First-principles data

We ran DFT (r2SCAN) on rutile germanium dioxide [P42/mnm] and found that its K_0 is 252 GPa. In experiments on it, the bulk modulus is 257.6 GPa (rutile structure, 298 K, adiabatic). When K2GeSe2S [C2/m] is calculated with r2SCAN+rVV10, the conduction-band effective mass along b is 0.72 m_0, the electron effective mass at 13° from the normal to the ab plane is 0.87 m_0 and the conduction-band effective mass at 13° from the a axis is 2.1 m_0. When TiVFe2 [Fm-3m] is calculated with r2SCAN + SOC, the spin magnetisation is 0.29 T. When Ca7NiIr2O12 [R32] is calculated with r2SCAN+U, the d ln M/d ln V is 0.22 and the bulk modulus under hydrostatic loading is 120 GPa. We ran hybrid DFT (HSE06) on VPd2Pt [P4/mmm] ((100) biaxial strain, ε = -0.8%) and found that its lowest optical-branch frequency at the BZ center (negative for an imaginary mode) is 122.9 cm^-1. We ran DFT (r2SCAN) on La2Cu7Al [P-4m2] and found that its ε′(633 nm) is -10 and its imaginary part of the dielectric function at 633 nm is 13. We ran r2SCAN+rVV10 on BiGe2Te4 [C2/m] (face: (1 0 0)) and found that its weighted surface energy of the Wulff shape is 0.30 J/m2, its proportion of the equilibrium particle surface occupied by the dominant facet type is 28 %, its flatness of the equilibrium crystal habit is 1.263, its elongation of the equilibrium morphology is 1.11, its sphericity Ψ of the equilibrium particle shape is 0.92 and its formation energy at a particle size of 5 nm is 0.033 eV/atom. We ran r2SCAN+rVV10 on AlSiCN [Pmc21] and found that its cell volume per atom is 10.4 Å3/atom. We ran DFT (r2SCAN) on YAu2Ga(10-10) [P63/mmc] (terminated by half a plane of Ga, with YAu2 beneath) and found that its surface energy per unit area is 1.23 J/m2. We ran hybrid DFT (HSE06) on KCuTiTeSe2 [Cmcm] and found that its highest Ti on-site moment magnitude within atom-centered spheres is 0.19 μ_B. When AlBO3 [P6322] (temperature: 300, grain: 20) is calculated with DFT (r2SCAN), the κ_L along the highest-κ direction at 300 K (r2SCAN, BTE) is 31.04 W m⁻¹ K⁻¹, the isotope-pure κ_ph at T = 300 K, averaged over directions (BTE, r2SCAN) is 30.52 W m⁻¹ K⁻¹, the τ_4ph⁻¹/τ_tot⁻¹ for heat-carrying modes (r2SCAN-BTE, T = 300 K) is 3.2 %, the phonon mean free path at 50% cumulative lattice thermal conductivity at 300 K (BTE, r2SCAN) is 34.4 nm, the κ_lat along the a axis at 300 K from the phonon Boltzmann equation in r2SCAN is 29.65 W m⁻¹ K⁻¹ and the lattice thermal conductivity along the b axis at 300 K (BTE, r2SCAN) is 29.65 W m⁻¹ K⁻¹. We ran r2SCAN+rVV10 shifted to the HSE06 gap on Th3Bi4 [I-43d] and found that its α_dir(589 nm) is 48 per μm and its ideal solar cell efficiency η (thickness L = 0.5 μm, direct absorption) is 3.1 %. When VMoC [P31m] is calculated with DFT (r2SCAN), the crystal density is 7.575 g/cm3, the average nearest-neighbor distance is 2.046 Å, the unit-cell edge length a is 5.104 Å, the lattice constant c is 4.632 Å and the mean bond length between the V site and its 3 nearest neighbours is 2.022 Å. When NbCo4In [F-43m] is calculated with DFT (r2SCAN), the volume-specific absorption cross-section σ_abs/V of a small sphere in H₂O (400–700 nm) is 12 μm²/μm³ and the volume-specific absorption cross-section σ_abs/V of a small sphere in H₂O (700–1350 nm) is 3.7 μm²/μm³. When Sc3Co2Si2 [Pbcm] is calculated with DFT (r2SCAN), the scandium 3d occupation number per atom is 1.8, the scandium 3d band centre (filled states only, Fermi level at zero) is -2.02 eV, the cobalt 3d occupation number per atom is 8.0, the cobalt 3d band centre (filled states only, Fermi level at zero) is -1.80 eV, the silicon 3p occupation number per atom is 3.3 and the silicon 3p band centre (filled states only, Fermi level at zero) is -3.16 eV. When Zr2Pd2Cu2InGa [P-4m2] is calculated with DFT (r2SCAN), the Pd-site V_zz is 1.75 ×10²¹ V/m², the palladium electric field gradient (EFG) asymmetry parameter is 0.69, the absolute value of eQV_zz/h at the palladium nucleus is 27.9 MHz, the max. NQR freq. (Pd) is 7.78 MHz, the Cu-site V_zz is 0.58 ×10²¹ V/m² and the copper electric field gradient (EFG) asymmetry parameter is 0.50.